First-principles data

At the DFT-r2SCAN level, t-LiFeO2 in Pna21, #33 shows a net magnetic moment of 0.00 μB per formula unit.
At the r2SCAN+rVV10 level, HfSeS in P-3m1, #164 shows a net magnetic moment of 0.00 μB per formula unit.
According to r2SCAN+rVV10, RbInSe2 in I-4m2, #119 has a net magnetic moment of 0.00 μB per formula unit.
At the r2SCAN+rVV10 level, RhTa5O10F8 in P-1 shows a net magnetic moment of 0.00 μB per formula unit.
At the r2SCAN+rVV10 level, CBrF3 in P21/c, #14 shows a net magnetic moment of 0.00 μB per formula unit.
According to DFT-r2SCAN, MgS2 in Pnnm has a net magnetic moment of 0.00 μB per formula unit.
At the r2SCAN+rVV10 level, K2WO4 in C2/m, #12 shows a net magnetic moment of 0.00 μB per formula unit.
According to DFT-r2SCAN, LiN3 in R-3m, #166 has a net magnetic moment of 0.00 μB per formula unit.
According to DFT-r2SCAN, FeCoP4 in P21/c, #14 (remark: the magnetic order is undecided) has a net magnetic moment of 0.00 μB per formula unit.
At the DFT-r2SCAN level, K3AsSeS3 in R3c, #161 shows a net magnetic moment of 0.00 μB per formula unit.
According to DFT-HSE06, Ca2GeSiN4 in I-4, #82 has a net magnetic moment of 0.00 μB per formula unit.
According to HSE06+D3, wurtsalt ZnZrN2 in P3m1, #156 has a net magnetic moment of 0.00 μB per formula unit.
According to DFT-r2SCAN, ScNb2Ru3 in P4/mmm, #123 has a net magnetic moment of 0.2 μB per formula unit.
According to r2SCAN+U+rVV10, RbCdFe2Br8 in C2/m has a net magnetic moment of 9.0 μB per formula unit.
At the r2SCAN+rVV10 level, In2IBr in Fm-3m shows a net magnetic moment of 0.00 μB per formula unit.
According to DFT-r2SCAN, YbCuW2O8 in P2/c, #13 has a net magnetic moment of 1.00 μB per formula unit.
According to DFT-PBEsol, SrLaCoCuGe2N2 in Pmm2, #25 has a net magnetic moment of 0.00 μB per formula unit.
At the r2SCAN+U level, CoO in C2221 shows a net magnetic moment of 0.00 μB per formula unit.
At the DFT-r2SCAN level, MgVB4 in P6/mmm, #191 shows a net magnetic moment of 0.00 μB per formula unit.
At the HLE17 level, La2FeAlO6 in I4/m, #87 (remark: not the ground state) shows a net magnetic moment of 1.0 μB per formula unit.
At the optB88-vdW level, C2CuN2Se2 in C2/m, #12 shows a net magnetic moment of 0.00 μB per formula unit.
According to DFT-r2SCAN, Cu3(AsF6)F6 in Im-3m has a net magnetic moment of 0.00 μB per formula unit.
At the DFT-r2SCAN level, Ca3Mg3Sb4 in R-3m shows a net magnetic moment of 0.00 μB per formula unit.
At the DFT-PBE level, Bi2IrMnO6 in P4mm (remark: another spin order may be lower) shows a net magnetic moment of 4.26 μB per formula unit.
According to DFT-PBE, MgCo4O5 in R3m, #160 (remark: another spin order may be lower) has a net magnetic moment of 11.37 μB per formula unit.
According to DFT-r2SCAN, Na3IrCl6 in P-31c, #163 has a net magnetic moment of 0.00 μB per formula unit.
According to HSE06+D3, CuPt-type InGaP2 has a net magnetic moment of 0.00 μB per formula unit.
According to DFT-r2SCAN, Ba2CrRuO6 in P-3m1 has a net magnetic moment of 0.00 μB per formula unit.
At the DFT-r2SCAN level, B5P3S3 in Pmm2, #25 shows a net magnetic moment of 0.00 μB per formula unit.
According to r2SCAN+rVV10, Ga2Se in Pc, #7 has a net magnetic moment of 0.00 μB per formula unit.
At the DFT-r2SCAN level, CaPbO3 in Pnma shows a net magnetic moment of 0.00 μB per formula unit.
According to DFT-PBE, Zr3Mn2Si3 in Amm2, #38 (remark: another spin order may be lower) has a net magnetic moment of 2.83 μB per formula unit.